Task: estimate the BLYP result for trigonal Rb$_3$BrI$_2$ (P$\bar{3}$m1).
Answer: elastic Debye temperature θ$_D$ 118.9 K

Task: estimate the DFT-PBEsol result for monoclinic Pb$_6$SSe$_3$Te$_2$ (C2/m).
Answer: elastic Debye temperature θ$_D$ 199.3 K

Q: What does DFT-PBEsol give for orthorhombic intermetallic Ba$_4$ZnCd (Cmmm)?
A: The elastic Debye temperature θ$_D$ is 140.6 K.

Q: What does DFT-PBEsol give for orthorhombic intermetallic ZrNb$_2$ (Cmcm)?
A: The elastic Debye temperature θ$_D$ is 188.4 K.

Q: What does DFT-PBEsol give for rhombohedral Pb$_7$STe$_6$ (R$\bar{3}$m)?
A: The elastic Debye temperature θ$_D$ is 189.2 K.

Q: What does PBE0+SOC give for orthorhombic ZnSiO$_3$ (Amm2)?
A: The elastic Debye temperature θ$_D$ is 514.4 K.

Task: estimate the DFT (r2SCAN) result for orthorhombic intermetallic ZrCoZn (Imma).
Answer: elastic Debye temperature θ$_D$ 393.2 K

Q: What does DFT-PBEsol give for hexagonal tungsten titanium germanide (WTiGe$_2$) (P$\bar{6}$m2)?
A: The elastic Debye temperature θ$_D$ is 379.9 K.